Crystal  Space group  System  measured  Theory  Remark  Result
Ti2ScN3  Immm, No. 71  -  -  PET-MAD-S 1.6 (machine-learned potential)  -  lowest ω_opt(Γ) (< 0 if imaginary) 225.3 1/cm
RbIn11P12F72  P-3m1, No. 164  -  -  r²SCAN  -  E_f -2.66 eV/atom
MgW3CN4  R3m  -  -  r²SCAN  -  net magnetic moment μ 0.00 Bohr magnetons per atom
RhSc3O6  R-3, No. 148  at 300 kelvin  -  r²SCAN  -  median mean free path of heat carriers 73 nm; median speed of heat-carrying phonons 3.9 km s⁻¹; median τ of heat-carrying phonons 17 ps
BaSn2O3  C2/c  electrons  -  HSE06 + SOC  -  absolute Seebeck coefficient S(T = 900 K) at doping level N = 1e+18 cm⁻³ -673 uV/K; absolute Seebeck coefficient S(T = 900 K) at doping level N = 1e+19 cm⁻³ -474 uV/K; absolute Seebeck coefficient S(T = 900 K) at doping level N = 1e+20 cm⁻³ -276 uV/K; absolute Seebeck coefficient S(T = 900 K) at doping level N = 1e+21 cm⁻³ -84 uV/K
In7PdSr2  P-4m2, No. 115  -  -  r²SCAN  -  crystallographic density Dx 6.58 g cm⁻³
Cu(111) on a corundum-type Ga2O3(11−20) substrate  -  -  Cu on Ga2O3 (β): Schottky barrier for electrons = 1.32 eV (film, 1.6e+18 carriers per cm³, n-type, sputtered contact on PLD epilayer, ideality factor 1.03, I-V)  r2SCAN+rVV10 with HSE06 band edges  -  ΦBn 0.805 eV
InSbSe4  P2/m, No. 10  mobile electrons  -  HSE06 + SOC  -  (S²σ/τ)_max at T = 300 K 4.8 ×10¹⁰ W/(m K² s); (S²σ/τ)_max at T = 600 K 11 ×10¹⁰ W/(m K² s); (S²σ/τ)_max at T = 900 K 21 ×10¹⁰ W/(m K² s)
Y2Ba2O5  C2/m, No. 12  -  -  GGA-PBEsol  -  lowest ω_opt(Γ) (< 0 if imaginary) 86.58 1/cm; average high-frequency dielectric constant 4.290; long-wavelength refractive index n∞ averaged over polarisation directions 2.071
AuCeOS  Cmme, No. 67  shear strain of +1.8% between the [010] and [001] directions  -  HSE06  doubtful: the run may have ended in a false, metastable or unconverged electronic or spin state  maximum site-projected spin moment 0.933 μB
Ba3K2I8  C2/m, No. 12  -  -  r2SCAN+rVV10  -  nearest-neighbour Ba–I distance 3.39 Å; nearest-neighbour K–I distance 3.51 Å
tetragonal Ga2AsP(100) [zincblende (110)]/cubic SrTiO3(110) heterojunction  -  -  -  r2SCAN+rVV10 with HSE06 band edges  -  valence band offset Ev(film) − Ev(substrate) 3.17 eV; conduction band offset Ec(film) − Ec(substrate) 1.60 eV
VMg2AcN4  Pmn21, No. 31  -  -  r2SCAN shifted to the HSE06 gap  -  refractive index at 589 nm for light polarized along a 2.57; refractive index along the b axis at 589 nm 2.50; refractive index nc at 589 nm 2.51
MoSi2-type Ti2Pd  I4/mmm  (101) surface, ending in Ti over Pd  -  r²SCAN  -  surface relaxation Δz of the outer Ti atoms (relative to the slab center, outward positive) -0.17 Å
U2SrS6  P-31m, No. 162  -  -  r2SCAN+rVV10 shifted to the HSE06 gap  -  computed absorption onset energy minus bandgap 0.50 eV; photon energy at which the direct absorption coefficient reaches 10 μm⁻¹ 3.16 eV; absorption coefficient at 589 nm from direct transitions 0.00 per μm; theoretical maximum power conversion efficiency of a 0.5 μm thick solar cell from direct absorption 6.9 %
Sn2PtSc2  C2/m, No. 12  -  -  r²SCAN  -  Sc-3d N(EF) per eV per Sc atom 1.07; Pt-5d N(EF) per eV per Pt atom 0.22; Sn-5s N(EF) per eV per Sn atom 0.025; Sn-5p N(EF) per eV per Sn atom 0.33